First-principles data

TPSS run on ZnZr3 (space group Pm-3n) finished: unit cell volume (8 atoms) = 162.5 Å³
GFN1-xTB (tight binding) run on GeSi6Sn5 (space group P31m) finished: unit cell volume (12 atoms) = 315.7 Å³, volume per atom = 26.31 Å³